DFT results

Q: What does r2SCAN give for RaMgGe [P4/nmm, #129]?
A: The energy above hull is 0.0 meV/atom, the cohesive energy is 2.89 eV/atom, the states at Fermi level is 0.08 per eV per atom, the unenhanced Sommerfeld coefficient is 0.57 mJ/(mol K²), the density is 5.86 g/cm³ and the formation energy with spin-orbit coupling is -0.540 eV/atom.